DFT results

Ga3BP4 (space group P-4m2), (001)-plane biaxial strain: +2.25%, cell clamped out of plane
functional: MACE-MPA-0+D3(BJ) (machine-learned potential)
lowest q = 0 optical phonon frequency ν_opt (minus sign if imaginary): 82.16 cm^-1

In2GaP2As (space group I-4m2), +1.5% biaxial strain in the (001) plane
functional: r²SCAN
lowest q = 0 optical phonon frequency ν_opt (minus sign if imaginary): 59.10 cm^-1
orientation-averaged phonon thermal conductivity at 300 K: 22.03 W/m·K
lattice contribution to the thermal conductivity normal to the c axis at 300 K: 24.38 W/m·K
isotopically pure lattice thermal conductivity κ_pure at 300 K, averaged over x, y and z: 22.20 W/m·K

ordered Cd0.25Zn0.75S0.5Se0.5 (space group Pm)
functional: r²SCAN
lowest q = 0 optical phonon frequency ν_opt (minus sign if imaginary): 48.66 cm^-1

calcium zirconium nitride CaZrN2 (space group R-3m)
functional: PBEsol
lowest q = 0 optical phonon frequency ν_opt (minus sign if imaginary): 145.5 cm^-1

ScCsSeTe (space group R3m)
functional: MACE-MPA-0 (machine-learned potential)
lowest q = 0 optical phonon frequency ν_opt (minus sign if imaginary): 57.90 cm^-1

Au2AgZn (space group R-3m)
functional: PBEsol
lowest q = 0 optical phonon frequency ν_opt (minus sign if imaginary): 43.11 cm^-1
phonon resistivity ρ_ph perpendicular to c at T = 300 K: 5.861 μΩ·cm
ρ_c (phonon-limited, 300 K): 4.535 μΩ·cm
electron-phonon coupling strength λ: 0.298
electron mean free path at 300 K: 19.40 nm

Hg6S4SeTe (space group P3m1)
functional: PET-OMat-S (machine-learned potential)
lowest q = 0 optical phonon frequency ν_opt (minus sign if imaginary): 14.74 cm^-1

Sb3Te3O (space group P63/m)
functional: MACE-MPA-0 (machine-learned potential)
lowest q = 0 optical phonon frequency ν_opt (minus sign if imaginary): -25.28 cm^-1

strontium indium oxide Sr3InO (space group Pm-3m), (001)-plane biaxial strain: +2%, cell clamped out of plane
functional: SevenNet-l3i5 (machine-learned potential)
lowest q = 0 optical phonon frequency ν_opt (minus sign if imaginary): 66.85 cm^-1

Ti2Co3Al intermetallic (space group R-3m)
functional: HSE06
lowest q = 0 optical phonon frequency ν_opt (minus sign if imaginary): 29.81 cm^-1

ScCaSeS (space group R3m)
functional: PBEsol
lowest q = 0 optical phonon frequency ν_opt (minus sign if imaginary): 176.2 cm^-1

1T-platinum diselenide (space group P-3m1), [11-20]–[0001] shear strain: +1.5%
functional: r2SCAN+D3(BJ)
lowest q = 0 optical phonon frequency ν_opt (minus sign if imaginary): 176.5 cm^-1

iridium indium boride Ir2In2B (space group Immm), external pressure of 4.5 GPa
functional: HSE06
lowest q = 0 optical phonon frequency ν_opt (minus sign if imaginary): 84.24 cm^-1

zirconium niobium rhenium sulfide ZrNb2ReS8 (space group P3m1), (0001)-plane biaxial strain: +1.6%, cell clamped out of plane
functional: rVV10
lowest q = 0 optical phonon frequency ν_opt (minus sign if imaginary): 13.68 cm^-1

copper germanium sulfide (space group Imm2), under uniaxial strain of -0.75% in the [010] direction
functional: MACE-MPA-0 (machine-learned potential)
lowest q = 0 optical phonon frequency ν_opt (minus sign if imaginary): 71.02 cm^-1

SrSnSeO6 (space group P312), on the lattice of SrSnTeO6
functional: r²SCAN
lowest q = 0 optical phonon frequency ν_opt (minus sign if imaginary): 111.2 cm^-1
mean electronic dielectric constant ε_∞: 3.429
isotropically averaged refractive index n(λ → ∞): 1.852
birefringence Δn (n_e − n_o): -0.223